Computed values

According to DFT (r2SCAN), K4TeAt2 in I4/mmm has a cell volume V (14 atoms) of 635.0 Å³.